eta-CMo$_{3}$Ni$_{3}$
functional: r2SCAN
ΔE$_{hull}$: 45 meV per atom
atomisation energy per atom: 5.54 eV per atom
electronic density of states at the Fermi level N(E$_{F}$): 1.10 per eV per atom
unrenormalised electronic heat capacity coefficient: 18.20 mJ/(mol K²)
mass density: 9.53 g/cm³

Ag$_{2}$Ga$_{6}$In [C2/m]
functional: r2SCAN
ΔE$_{hull}$: 99 meV per atom
atomisation energy per atom: 2.72 eV per atom
electronic density of states at the Fermi level N(E$_{F}$): 0.33 per eV per atom
unrenormalised electronic heat capacity coefficient: 6.93 mJ/(mol K²)
mass density: 7.17 g/cm³

HfMoNbZn [P4mm]
functional: r2SCAN
ΔE$_{hull}$: 34 meV per atom
atomisation energy per atom: 5.13 eV per atom
electronic density of states at the Fermi level N(E$_{F}$): 0.78 per eV per atom
unrenormalised electronic heat capacity coefficient: 7.40 mJ/(mol K²)
mass density: 10.42 g/cm³
DFT+SOC formation energy: -0.162 eV per atom

Ba2ZnIn2 [C2/m]
functional: r2SCAN
ΔE$_{hull}$: 57 meV per atom
atomisation energy per atom: 2.52 eV per atom
electronic density of states at the Fermi level N(E$_{F}$): 0.68 per eV per atom
unrenormalised electronic heat capacity coefficient: 8.05 mJ/(mol K²)
mass density: 5.57 g/cm³

HfPdPt [I4mm]
functional: r2SCAN
ΔE$_{hull}$: 66 meV per atom
atomisation energy per atom: 6.38 eV per atom
electronic density of states at the Fermi level N(E$_{F}$): 0.53 per eV per atom
unrenormalised electronic heat capacity coefficient: 3.75 mJ/(mol K²)
mass density: 15.63 g/cm³
DFT+SOC formation energy: -0.980 eV per atom

Cu$_{3}$Pt$_{3}$Se$_{8}$ [R$\bar{3}$m]
functional: r2SCAN
ΔE$_{hull}$: 29 meV per atom
atomisation energy per atom: 3.83 eV per atom
electronic density of states at the Fermi level N(E$_{F}$): 0.28 per eV per atom
unrenormalised electronic heat capacity coefficient: 9.2 mJ/(mol K²)
mass density: 7.92 g/cm³
DFT+SOC formation energy: -0.329 eV per atom

RhSc$_{8}$Zn$_{2}$ [C2/m]
functional: r2SCAN
ΔE$_{hull}$: 39 meV per atom
atomisation energy per atom: 4.02 eV per atom
electronic density of states at the Fermi level N(E$_{F}$): 0.64 per eV per atom
unrenormalised electronic heat capacity coefficient: 16.7 mJ/(mol K²)
mass density: 4.27 g/cm³

OZnZr$_{6}$ [P$\bar{1}$]
functional: r2SCAN
ΔE$_{hull}$: 80 meV per atom
atomisation energy per atom: 5.57 eV per atom
electronic density of states at the Fermi level N(E$_{F}$): 0.61 per eV per atom
unrenormalised electronic heat capacity coefficient: 11.52 mJ/(mol K²)
mass density: 6.67 g/cm³

Cu$_{2}$La$_{5}$Ni$_{5}$ [C2/m]
functional: r2SCAN
ΔE$_{hull}$: 44 meV per atom
atomisation energy per atom: 4.43 eV per atom
electronic density of states at the Fermi level N(E$_{F}$): 0.70 per eV per atom
unrenormalised electronic heat capacity coefficient: 19.9 mJ/(mol K²)
mass density: 7.32 g/cm³

Ca2LaRuC4 [C2/m]
functional: r2SCAN
ΔE$_{hull}$: 72 meV per atom
atomisation energy per atom: 5.83 eV per atom
electronic density of states at the Fermi level N(E$_{F}$): 0.34 per eV per atom
unrenormalised electronic heat capacity coefficient: 6.48 mJ/(mol K²)
mass density: 4.53 g/cm³

CeK$_{3}$Pa$_{3}$Se$_{8}$ [R$\bar{3}$m]
functional: r²SCAN+rVV10
ΔE$_{hull}$: 63 meV per atom
atomisation energy per atom: 4.96 eV per atom
electronic density of states at the Fermi level N(E$_{F}$): 0.47 per eV per atom
unrenormalised electronic heat capacity coefficient: 16.5 mJ/(mol K²)
mass density: 5.57 g/cm³
DFT+SOC formation energy: -1.665 eV per atom

Ba$_{2}$Ca$_{2}$Zn [I4/mmm]
functional: r2SCAN
ΔE$_{hull}$: 28 meV per atom
atomisation energy per atom: 2.02 eV per atom
electronic density of states at the Fermi level N(E$_{F}$): 0.83 per eV per atom
unrenormalised electronic heat capacity coefficient: 9.75 mJ/(mol K²)
mass density: 3.19 g/cm³